When ZrAg5O3 (P31m) is calculated with vdW-DF, the conventional cell volume is 153.4 Å³, the number of atoms in the cell is 9 and the volume per atom is 17.04 Å³. When AuAg2Zn (P4/mmm) is calculated with r²SCAN, the volume of the conventional unit cell is 66.02 Å³ and the number of formula units Z is 1. When cubic TiCo6Ga (#225) is calculated with PBEsol, the unit cell volume is 355.8 Å³, the number of formula units Z is 4 and the volume per atom is 11.12 Å³. When tetragonal HoAu2Si2 (#139) is calculated with r²SCAN, the volume of the unit cell (10 atoms) is 182.0 Å³ and the volume per atom is 18.20 Å³.